Simulation summary

CrPSe3 (Pnma, No. 62) / r2SCAN+rVV10 shifted to the HSE06 gap / refractive index at 589 nm for light polarized along a 3.45 / b-axis refractive index at 589 nm 3.97 / index of refraction along c at a wavelength of 589 nm 3.70
Rb2NaUTe4 (P2/m, No. 10) / r2SCAN+rVV10 shifted to the HSE06 gap / b-axis refractive index at 589 nm 2.22 / refractive index at 589 nm for light polarized at 42° to a 2.40 / principal refractive index at 589 nm (axis inclined 25° to c) 2.81
CsZn2CrBr8 (R-3, No. 148) / r2SCAN+U+rVV10 shifted to the HSE06 gap / ordinary index no at 589 nm (E ⊥ c) 2.11 / index of refraction along c at a wavelength of 589 nm 2.15
double perovskite calcium orthotellurate / r2SCAN shifted to the HSE06 gap / refractive index approximately perpendicular to (001) at a wavelength of 589 nm 1.83 / b-axis refractive index at 589 nm 1.84 / refractive index at 589 nm for light polarized at 9° to a 1.85